| Compound | Symmetry | Case | Functional | Result |
|---|---|---|---|---|
| tavorite LiFe(SO₄)F | #2 | temperature: 300 K | r²SCAN+U | isochoric heat capacity per unit volume 2.52 MJ/(m³ K); heat-capacity-weighted relative anharmonic linewidth (% of phonon frequency) 5.0 |
| SrB12H12 | P31c | at 600 K | r²SCAN | isochoric heat capacity per unit volume 2.77 MJ/(m³ K) |
| orthorhombic BaMgH₄ | #63 | temperature: 300 K | r²SCAN | isochoric heat capacity per unit volume 1.64 MJ/(m³ K); percentage ratio of third-order to harmonic forces under classical thermal sampling 19 |
| monoclinic Rb₃AlO₃ | #12 | temperature: 300 K | r²SCAN | isochoric heat capacity per unit volume 1.79 MJ/(m³ K); percentage ratio of third-order to harmonic forces under classical thermal sampling 19 |
| rodolicoite (FePO₄) | - | temperature: 300 K | r²SCAN+U | isochoric heat capacity per unit volume 1.96 MJ/(m³ K) |
| hexagonal Sc₂(SeO₃)₃ | #176 | temperature: 300 K | r²SCAN | isochoric heat capacity per unit volume 1.97 MJ/(m³ K) |
| monoclinic CaSn₅Te₆ | #12 | temperature: 300 K | r²SCAN+rVV10 | isochoric heat capacity per unit volume 1.27 MJ/(m³ K); percentage ratio of third-order to harmonic forces under classical thermal sampling 26 |
| alpha-GaPO4 | P3121 | at 600 K | r²SCAN | isochoric heat capacity per unit volume 2.76 MJ/(m³ K) |
| K3CrO4 | Fmm2 | at 300 K | r²SCAN+U | isochoric heat capacity per unit volume 1.98 MJ/(m³ K) |
| orthorhombic CaSe₂O₅ | #60 | temperature: 300 K | r²SCAN | isochoric heat capacity per unit volume 1.96 MJ/(m³ K) |
| HgCdO2 | R-3m | at 300 K | r²SCAN | isochoric heat capacity per unit volume 2.15 MJ/(m³ K); percentage ratio of third-order to harmonic forces under classical thermal sampling 20 |
| monoclinic C₆H₄Cl₂N₂NiO | #13 | temperature: 300 K | r²SCAN+rVV10 | isochoric heat capacity per unit volume 1.72 MJ/(m³ K) |